Simulation summary

We ran HSE06 hybrid DFT on orthorhombic Ca2VN3 in Cmce, #64 and found that its calculated band gap is 2.40 eV. When Ca2BiSbO6 in R3 is calculated with HSE06 hybrid DFT, the calculated band gap is 3.64 eV.